compound & space group & system & method & isomer shift against CaSnO3 or SnO2 (Sn) [mm/s] & quadrupole splitting (Sn) [mm/s] & field gradient Vzz (Sn) [×10²¹ V/m²] & field gradient's asymmetry (Sn) \\
\hline
TlScSnTe3 & P21/m & 119Sn Mössbauer spectrum & r²SCAN+rVV10 & 2.83 & 0.71 & -7.89 & 0.76 \\
rhombohedral SnPt$_{5}$ & R32 & 119Sn Mössbauer resonance & r²SCAN & 1.15 & -0.61 & 7.40 & 0.00 \\